{"compound": "Cr3O4", "space_group": "P-1", "method": "r²SCAN+U", "density [g/cm³]": 4.81, "energy above competing phases [meV/atom]": 108}
{"compound": "gallium aluminum chromium oxide (GaAl2CrO6)", "space_group": "R3", "method": "r²SCAN+U", "largest atomic moment [μB]": 2.43, "magnetisation [T]": 0.00, "lead of parallel spins over the best other order [meV per magnetic atom]": -2.2}
{"compound": "YAlN2", "space_group": "P3m1", "system": "-1.5% biaxial strain in the (0001) plane", "method": "r²SCAN", "hole mass (harmonic mean over directions) [m_e]": 1.403}
{"compound": "thorium iron silicide (ThFeSi)", "space_group": "I41md", "method": "r²SCAN", "spin polarisation of a current along its best direction [%]": 57, "largest altermagnetic splitting [eV]": 0.63, "mean altermagnetic splitting [eV]": 0.114, "lead of the best altermagnetic order over the best other [meV per magnetic atom]": 46.6}